When Pd6BP [R-3] is calculated with r2SCAN meta-GGA, the mean Bader basin volume (Pd) is 16.2 Å³, the mean Bader basin volume (B) is 6.1 Å³ and the mean Bader basin volume (P) is 11.8 Å³.